Computed values

crystal	symmetry	system	method	remark	result
Au2In2SeS3	C2	-	r²SCAN+rVV10	-	calculated least direct gap slope with log volume 2.84 eV; hydrostatic bulk modulus 44.3 GPa
tricalcium diphosphide	P-3m1	-	r²SCAN+rVV10	-	field gradient Vzz (P) 0.74 ×10²¹ V/m²; field gradient's asymmetry (P) 0.00
PtCl2Br2	P2/m	-	rVV10	-	lowest optical phonon at the zone centre (negative if imaginary) 53.57 cm⁻¹
orthorhombic BIBO	-	point defect V(Bi), defect formation energy minimized over growth conditions	r²SCAN with HSE06 band edges	further charges may be stable	formation energy with Fermi level in mid gap 1.51 eV
YBiTe3	R3m	-	r²SCAN+rVV10	-	bulk modulus 30 GPa
interface of Cd0.4375Zn0.5625S with GaSb0.4375P0.5625 grown on GaAs(110)	-	-	HSE06 + spin-orbit coupling	-	hole barrier from the first layer into the second -1.814 eV; calculated first layer's gap 2.556 eV; calculated second layer's gap 1.209 eV
melt-quenched amorphous Ge–Sb–Se (22 at.% Ge, 22 at.% Sb and 56 at.% Se)	-	-	r²SCAN	a learned potential made the glass	static dielectric constant 17.542
CuCo11O16	P2/m	-	r²SCAN+U	-	electron density of states mass 5.7 m_e; effective density of conduction states at 300 K 3.4e+20 per cm³; distance to the next conduction band of its spin 0.04 eV; hole mass 5.3 m_e; hole density of states mass 5.0 m_e; effective density of valence states at 300 K 2.8e+20 per cm³
SrCaHf2N4	P4mm	biaxially strained by -0.8% in the (001) plane	r²SCAN	-	volume 16.0 Å³/atom
Na2CdSnS4	I-4	-	sX-LDA	-	calculated smallest direct gap 2.511 eV
TlCuOsO5	C2/c	-	HSE	-	calculated band gap 0.00 eV
MgZr2Zn	P4mm	-	r²SCAN	-	resistivity times mean free path along worst axis 33.7 ×10⁻¹⁶ Ω m²; spin polarisation of current 6 %
Hf4GeC2Bi	P-6m2	-	r²SCAN	-	reflectance (450 nm) 50 %; reflectance (550 nm) 53 %; reflectance (633 nm) 52 %; reflectance (650 nm) 52 %
Sc2MgRuC	P4/mmm	-	r²SCAN	-	width of hyperbolic range 0.00 eV; mean interband ε2 from 800 to 2500 nm 22
n = 3 Ruddlesden-Popper Ca4Ti3O10	-	-	r²SCAN+U	-	bulk modulus 168 GPa
La3Ru2Zn9	Immm	-	r²SCAN	-	unscreened plasma energy of free electrons 3.27 eV; least unscreened plasma energy over polarisations 2.96 eV; lowest plasmon 12.75 eV; plasmonic quality −ε1/ε2 at 633 nm 0.49; sunlight absorbed by an opaque piece 35 %; daylight through a 10 nm film 24 %
CdZn3O4	Pmn2_1	point defect V(Zn), at (0.25, 0.34, 0.5) on the 4b Wyckoff position	HSE	-	transition level above valence band (+2/-1) 0.65 eV; transition level below conduction band (+2/-1) 1.33 eV; transition level above valence band (-1/-2) 1.09 eV; transition level below conduction band (-1/-2) 0.90 eV
Er7IrI12	R-3	-	r²SCAN+rVV10 shifted to the HSE06 gap	-	refractive index at long wavelengths 2.64; electronic permittivity 6.97; refractive index at 589 nm 2.93; birefringence at long wavelengths 0.214; birefringence at 589 nm 0.649; onset of direct absorption at 1 per μm 0.86 eV
LaY7O12	C2/c	-	HSE	-	net moment 0.00 μB/atom
TaWCr2	P4/mmm	point defect V(Ta)[0], periodic cell with 32 atoms	vdW-DF3-opt2	-	density of states within about 0.4 eV of the Fermi level 0.865 states/eV per atom
Rb2WCl2F4	C2/m	-	r²SCAN+U	-	hole mass (along b) 10 m_e; hole mass (along c) 35 m_e
LiCa2Pd3	R-3m	-	r²SCAN	-	mean Bader basin volume (Li) 3.3 Å³; mean Bader basin volume (Ca) 14.1 Å³; mean Bader basin volume (Pd) 26.7 Å³
Sc4Co2RuGa	R-3m	-	r²SCAN	-	calculated band gap 0.00 eV
CaMgGe	Pnma	N on Ge's site	r²SCAN with HSE06 band edges	further charges may be stable	unpaired electrons (charge 0) 1
La7PCl12	R-3	-	r²SCAN+rVV10	-	volume 31.3 Å³/atom
FeGa	P6/mmm	-	MACE-MPA-0 (machine-learned potential)	-	lowest optical phonon at the zone centre (negative if imaginary) 107.5 cm⁻¹
NbPdGa	I4mm	-	SevenNet-l3i5 (machine-learned potential)	-	shear modulus (Hill average) 21.65 GPa; Young's modulus (Hill average) 61.77 GPa; elastic constant C11 143.4 GPa; elastic constant C12 137.6 GPa; elastic constant C13 129.1 GPa; elastic constant C33 205.7 GPa
K3AuSeS	R3c	-	r²SCAN	-	energy of formation -1.14 eV/atom
SrCa3Ge2	Pmc2_1	electron transport	HSE06 + spin-orbit coupling	-	highest power factor over relaxation time (600 K) 22 ×10¹⁰ W/(m K² s); highest power factor over relaxation time (900 K) 40 ×10¹⁰ W/(m K² s)
Ti6RuAl	C2/m	-	r²SCAN	-	volume 16.2 Å³/atom
C2H5O6P	P2_1/c	-	r²SCAN+rVV10	-	mean electron mass 13.00 m_e
Sc3Bi2S	Immm	-	optB88-vdW	-	density of states within about 0.2 eV of the Fermi level 0.461 states/eV per atom